{"compound": "triclinic Pb7HfSn8Te16", "space_group": "P1, no. 1", "method": "r2SCANh", "volume per atom [Å³/atom]": 33.0}